[HSE12] Pt2Ga2Sn in P-3m1: unit cell volume = 90.06 Å³, number of atoms in the cell = 5
[PET-OMAD-S (machine-learned potential)] RbBeSb in P-6m2: unit cell volume = 86.01 Å³, number of atoms in the cell = 3
[DFT-PBEsol] HfZr2W3N6 in P3: unit cell volume (Z = 1) = 136.9 Å³
[r2SCAN+D3(BJ)] ordered MoSe1.25S0.75 in Cm: unit cell volume (24 atoms) = 469.1 Å³, volume per atom = 19.54 Å³
[MACE-MPA-0 (machine-learned potential)] rutile germanium oxide: unit cell volume = 58.37 Å³, number of formula units Z = 2, volume per atom = 9.728 Å³
[SevenNet-l3i5 (machine-learned potential)] Li4OBrI in I4mm (remark: doubtful: it relaxed to a cell whose proportions differ from the given one's by over 8%): unit cell volume = 264.1 Å³, number of formula units Z = 2, volume per atom = 18.87 Å³
[MACE-MPA-0 (machine-learned potential)] Ag4Cd5Al in P4/mmm: conventional cell volume = 196.4 Å³, number of atoms in the cell = 10, volume per atom = 19.64 Å³
[DFT-r2SCAN] W2RhPt2 in C2/m: volume of the unit cell (Z = 2) = 150.3 Å³
[DFT-PBEsol] Y2Nb2CSi2 in C2/m: unit-cell volume = 255.3 Å³, number of atoms in the cell = 14
[optB86b-vdW] Sr2H2Te in P-3m1: unit cell volume (5 atoms) = 124.5 Å³
[DFT-r2SCAN] CrB-type YCo in Cmcm: cell volume = 167.2 Å³, number of atoms in the cell = 8
[r2SCAN+rVV10] HfTi2Rh2NiAl3 in Amm2: volume of the conventional unit cell (18 atoms) = 272.0 Å³
[DFT-PBEsol] Al2GaSb3 in R3: unit cell volume (hexagonal axes, 36 atoms) = 1042 Å³
[DFT-PBEsol] Ti3N in R-3c: volume of the unit cell (hexagonal axes) = 322.2 Å³, number of formula units Z = 6
[vdW-DF3-opt2] HfZrMoZn in P4mm: unit cell volume = 72.16 Å³, number of atoms in the cell = 4
[DFT-HSE06] ReW2Ni12 in I4/m: conventional cell volume (Z = 2) = 336.6 Å³
[DFT-r2SCAN] CaAs2 in Cmcm: cell volume (12 atoms) = 269.8 Å³
[PET-OMat-S (machine-learned potential)] V4AlZn5 in P1: volume of the conventional unit cell (Z = 1) = 142.0 Å³
[DFT-r2SCAN] NiRhPdAl in F-43m: volume of the conventional unit cell = 209.9 Å³, number of atoms in the cell = 16
[DFT-r2SCAN] orthorhombic LaScO3 in Pnma: conventional cell volume = 266.4 Å³, number of atoms in the cell = 20
[DFT-r2SCAN] NiCuAl2 in Fm-3m: conventional cell volume = 196.0 Å³, number of atoms in the cell = 16
[DFT (LDA)] In4Se3S in P3m1: unit cell volume = 439.8 Å³, number of formula units Z = 2
[DFT (LDA)] Al4N3As in P3m1: unit cell volume = 103.3 Å³, number of atoms in the cell = 8, volume per atom = 12.91 Å³
[PET-MAD-S 1.6 (machine-learned potential)] RbNa2F3 in Immm: volume of the conventional unit cell (Z = 2) = 191.5 Å³